According to DFT (r2SCAN), Sc₂IrAu (P4/mmm) has a shear modulus of 49.3 GPa, a Young's modulus of 132 GPa, a Poisson ratio of 0.34, a density of 11.1 g/cm³, a hydrostatic bulk modulus of 140 GPa and a universal anisotropy index of 0.54.

According to r2SCAN+U, SrV₂(PO₄)₂F₂ (P1) has a shear modulus of 47 GPa and a Young's modulus of 116 GPa.

According to DFT (r2SCAN), TaMoO4 (Cmmm) has a shear modulus of 81 GPa and a Young's modulus of 219 GPa.

At the r2SCAN+rVV10 level, MnVTe₃ (P2₁/m) shows a shear modulus of 24.8 GPa, a Young's modulus of 63.2 GPa, a Poisson ratio of 0.28, a density of 6.42 g/cm³, a hydrostatic bulk modulus of 46.8 GPa and a universal anisotropy index of 0.29.

According to DFT (r2SCAN), Ti₂CoIr₉ (P4/mmm) has a shear modulus of 180 GPa, a Young's modulus of 455 GPa, a Poisson ratio of 0.26, a density of 18.6 g/cm³, a hydrostatic bulk modulus of 320 GPa and a universal anisotropy index of 0.64.

At the r2SCAN+rVV10 level, GeAs₂ (Pbam) shows a shear modulus of 18.0 GPa, a Young's modulus of 44.3 GPa, a Poisson ratio of 0.23, a density of 5.13 g/cm³, a hydrostatic bulk modulus of 22.4 GPa and a universal anisotropy index of 2.7.

According to DFT (r2SCAN), TiNiRhGa (I4̄m2) has a shear modulus of 71.8 GPa, a Young's modulus of 192 GPa, a Poisson ratio of 0.34, a density of 8.73 g/cm³, a hydrostatic bulk modulus of 199 GPa and a universal anisotropy index of 1.9.

At the DFT (r2SCAN) level, Ta₂NiGa₃ (P6₃/mmc) shows a shear modulus of 114 GPa, a Young's modulus of 285 GPa, a Poisson ratio of 0.25, a density of 12.1 g/cm³, a hydrostatic bulk modulus of 191 GPa and a universal anisotropy index of 0.03.

At the DFT-PBEsol level, ZrTaSi (I4/mmm) shows a shear modulus of 65 GPa and a Young's modulus of 173 GPa.

According to DFT (r2SCAN), AgMn₃Cr₈S₁₆ (R3m) has a shear modulus of 29.5 GPa, a Young's modulus of 79.9 GPa, a Poisson ratio of 0.35, a density of 3.84 g/cm³, a hydrostatic bulk modulus of 90.1 GPa and a universal anisotropy index of 0.15.

According to DFT (r2SCAN), Ru₄As₃ (Pnma) has a shear modulus of 64 GPa and a Young's modulus of 173 GPa.

According to r2SCAN+rVV10, Ag2SiSe3 (Cmc21) has a shear modulus of 12.2 GPa, a Young's modulus of 33.7 GPa, a Poisson ratio of 0.38, a density of 5.50 g/cm³, a hydrostatic bulk modulus of 42.9 GPa and a universal anisotropy index of 0.68.

At the DFT (r2SCAN) level, Cr3Te4 (C2/m) shows a shear modulus of 29 GPa and a Young's modulus of 73 GPa.

At the DFT (r2SCAN) level, TaNiIrAl (I4̄m2) shows a shear modulus of 86.8 GPa, a Young's modulus of 232 GPa, a Poisson ratio of 0.34, a density of 13.4 g/cm³, a hydrostatic bulk modulus of 234 GPa and a universal anisotropy index of 0.55.

According to DFT (r2SCAN), Rb₂Sn(PO₄)₂ (P3̄) has a shear modulus of 23.3 GPa, a Young's modulus of 60.0 GPa, a Poisson ratio of 0.29, a density of 3.79 g/cm³, a hydrostatic bulk modulus of 46.7 GPa and a universal anisotropy index of 1.0.

At the DFT (r2SCAN) level, Ti3C2P (P63/mmc) shows a shear modulus of 147 GPa and a Young's modulus of 359 GPa.

At the r2SCAN+rVV10 level, AgNb2Te4 (C2/m) shows a shear modulus of 20 GPa and a Young's modulus of 54 GPa.

According to DFT (r2SCAN), Sr₂LaV₂O₇ (C2/m) has a shear modulus of 93 GPa and a Young's modulus of 235 GPa.

According to DFT (r2SCAN), MnFeB (C2/m) has a shear modulus of 135 GPa and a Young's modulus of 325 GPa.

At the DFT (r2SCAN) level, Ag8Au (I4/mmm) shows a shear modulus of 29.8 GPa, a Young's modulus of 82.0 GPa, a Poisson ratio of 0.37, a density of 11.3 g/cm³, a hydrostatic bulk modulus of 109 GPa and a universal anisotropy index of 1.3.

According to DFT (r2SCAN), MnPd₃Al₄ (P4/mmm) has a shear modulus of 59.6 GPa, a Young's modulus of 157 GPa, a Poisson ratio of 0.32, a density of 7.06 g/cm³, a hydrostatic bulk modulus of 143 GPa and a universal anisotropy index of 2.1.

According to DFT (r2SCAN), AgSc₂S₄ (Fd3̄m) has a shear modulus of 16.3 GPa, a Young's modulus of 45.4 GPa, a Poisson ratio of 0.40, a density of 3.56 g/cm³, a hydrostatic bulk modulus of 72.2 GPa and a universal anisotropy index of 0.73.

According to DFT (r2SCAN), Heusler Co₂MnSi (Fm3̄m) has a shear modulus of 129 GPa and a Young's modulus of 328 GPa.

At the r2SCAN+U level, CrRuF₆ (R3̄) shows a shear modulus of 37.9 GPa, a Young's modulus of 90.2 GPa, a Poisson ratio of 0.19, a density of 4.65 g/cm³, a hydrostatic bulk modulus of 45.5 GPa and a universal anisotropy index of 3.6.